Q: What does r2SCAN meta-GGA give for In$_{2}$La$_{5}$Ru [Pbam, orthorhombic]?
A: The mean Bader basin volume (La) is 27.8 Å³, the mean Bader basin volume (Ru) is 34.8 Å³ and the mean Bader basin volume (In) is 41.4 Å³.

Task: estimate the r2SCAN meta-GGA result for Ca$_{2}$Cs$_{3}$F$_{9}$Hg [P$\bar{3}$m1, trigonal].
Answer: mean Bader basin volume (Cs) 32.9 Å³, mean Bader basin volume (Ca) 11.4 Å³, mean Bader basin volume (Hg) 17.6 Å³ and mean Bader basin volume (F) 15.7 Å³

Q: What does r²SCAN+rVV10 give for AlGePo [R$\bar{3}$m, rhombohedral]?
A: The mean Bader basin volume (Al) is 10.6 Å³, the mean Bader basin volume (Ge) is 28.8 Å³ and the mean Bader basin volume (Po) is 49.4 Å³.

Q: What does r2SCAN meta-GGA give for Cs$_{2}$CuF$_{6}$Li [P$\bar{3}$m1, trigonal]?
A: The mean Bader basin volume (Cs) is 33.8 Å³, the mean Bader basin volume (Li) is 2.8 Å³, the mean Bader basin volume (Cu) is 7.0 Å³ and the mean Bader basin volume (F) is 15.0 Å³.